MoWZrTa (F-43m) was studied in PET-OMAD-S (machine-learned potential), where its lowest optical phonon at the zone centre (negative if imaginary) equals 117.5 cm⁻¹, its mean linear thermal expansion coefficient at 300 K equals 7.666 10⁻⁶/K, its mean Grüneisen parameter at 300 K equals 1.801, its heat capacity at constant pressure at 300 K equals 97.00 J/(mol K) and its entropy at 298.15 K equals 148.96 J/(mol K).